Simulation summary

BaMnNpO5 (C2/c)
functional: r2SCAN+U
energy above hull: 85 meV/atom
density: 6.33 g/cm³

Ac3Os2O10 (No. 12)
functional: DFT (r2SCAN)
resistivity times mean free path along worst axis: 456 ×10⁻¹⁶ Ω m²

IrPdCuGa (No. 216), under biaxial strain of +2% in the (001) plane
functional: DFT (PBEsol)
lowest optical phonon at the zone centre (negative if imaginary): 133.6 cm⁻¹

NiPbF6 (R-3)
functional: DFT (PBEsol)
formation energy: -1.83 eV/atom

BaYNO (No. 123)
functional: TPSS
volume: 18.1 Å³/atom

MnFeZn4 (No. 123), uniaxial strain ∥ [100]: +0.8%
functional: DFT (PBEsol)
density of states within about 0.2 eV of the Fermi level: 0.489 states/eV per atom
spin polarisation near the Fermi level: -20.59 %
largest spin moment on one atom: 2.644 μB
energy relative to the unstrained cell: 0.366 meV/atom
uniaxial stress, positive in tension: 1.027 GPa

TiCu2Al4 (No. 160)
functional: PET-OMAD-S (machine-learned potential)
lowest optical phonon at the zone centre (negative if imaginary): 59.03 cm⁻¹

KIn2NpI6 (No. 146)
functional: r2SCAN+U
formation energy: -1.12 eV/atom

NaCaP (No. 129)
functional: DFT (PBEsol)
remark: doubtful
hole mass (harmonic mean over directions): 0.450 m_e

Sr2RhHfO6 (No. 225)
functional: DFT (r2SCAN)
mean spins with what they induce (Rh): 1 μB

Y4FeGe8 (No. 25)
functional: DFT (r2SCAN)
log moment slope with log volume: 0.78
hydrostatic bulk modulus: 78.0 GPa

MnCu3Al4 (P4/mmm)
functional: DFT (r2SCAN)
volume: 13.1 Å³/atom

AgPdF6 (No. 9)
functional: r2SCAN and HSE06
static dielectric constant: 9.7

beta-TaNO (P21/c), Lu substituting for Ta, 25% Lu
functional: vdW-DF-C09
theoretical widest gap near the Fermi level: 0.888 eV
theoretical gap between filled and empty levels: 0.000 eV
observed: undoped TaNO (P21/c): band gap = 2.5 eV (approximate value)

NiCu3Ga (No. 63)
functional: DFT (r2SCAN)
reflectance (450 nm): 58 %
reflectance (550 nm): 61 %
reflectance (633 nm): 63 %
reflectance (650 nm): 64 %

LaNi2Zn5 (No. 71)
functional: DFT (r2SCAN)
remark: metallic, and in good metals electrons carry most of the heat
electronic thermal conductivity by Wiedemann Franz at 300 K: 36 W/(m K)
bulk over shear modulus: 2.99
longitudinal sound speed: 4.09 km/s
transverse sound speed: 1.97 km/s
mean sound speed: 2.21 km/s
Debye temperature: 260 K
minimum lattice thermal conductivity: 0.70 W/(m K)